Calculated properties

Crystal; Space group; Case; Functional; Median phonon mean free path for heat conduction [nm]; Median vg (heat carriers) [km s⁻¹]; Median lifetime of heat-carrying phonons [ps]
ZrRuIrGa; F-43m; at 600 K; r²SCAN; 16; 2.5; 6.1
Ba₂Sr₂BiSbO; I4mm, no. 107; at 300 K; r²SCAN+rVV10; 22; 1.9; 11
stillwellite-type PrGeBO5; P31; at 300 K; r²SCAN; 29; 3.2; 8.9
Cu₂SiTe₂Se; Cmc2₁, no. 36; at 300 K; r²SCAN; 120; 2.0; 53
3R-CuRhO₂; -; at 600 K; r²SCAN; 34; 3.3; 9.4
NaTbGeO4; Pnma; at 600 K; r²SCAN; 14; 2.6; 5.3
BaZnTiSe₄ (barium zinc titanium selenide); P4/nbm, no. 125; at 600 K; r²SCAN+rVV10; 9.2; 1.7; 5.5
Mg30CdZnO32; P4/mmm; at 600 K; r²SCAN; 99; 5.8; 19
Zr2FePtSb2; I-42d; at 300 K; r²SCAN; 58; 2.5; 21
SrBON; P2₁/c, no. 14; at 600 K; r²SCAN; 8.9; 2.7; 3.2
KFe2Se3; Cmcm; at 300 K; r²SCAN; 2.6; 1.3; 2.0
ZnBeSe₂ (zinc beryllium selenide); I4̄2d, no. 122; at 600 K; r²SCAN; 70; 2.6; 26
MgNb₄O₁₀ (magnesium niobium oxide); P1, no. 1; at 600 K; r²SCAN; 19; 3.6; 4.6
PrAsO4; I41/a; at 600 K; r²SCAN; 18; 3.0; 4.9
Sr₄SbNTe; Cmcm, no. 63; at 300 K; r²SCAN+rVV10; 24; 2.1; 9.7
InAlMoO₆ (indium aluminum molybdenum oxide); P4₂nm, no. 102; at 600 K; r²SCAN; 9.7; 3.4; 2.7
Zn2TeS; Cm; at 600 K; r²SCAN; 71; 2.1; 30
Y₆RhO₁₂ (yttrium rhodium oxide); R3̄, no. 148; at 600 K; r²SCAN; 15; 3.3; 4.0
NiSn(PO₄)₂; P2₁/m, no. 11; at 600 K; r²SCAN+U; 25; 3.1; 7.6
Ba₅Os₃O₁₅Cl; P6₃cm, no. 185; at 300 K; r²SCAN; 14; 1.8; 7.7
BaCe₂O₄ (barium cerium oxide); Pnma, no. 62; at 300 K; r²SCAN+U; 15; 2.3; 6.8
Sr2LaSbO6; R-3; at 300 K; r²SCAN; 2.0; 2.3; 0.91
baddeleyite-type TaON; -; at 600 K; r²SCAN; 26; 3.2; 7.5
CdSnSbAs; I2₁2₁2₁, no. 24; at 600 K; r²SCAN+rVV10; 62; 1.9; 35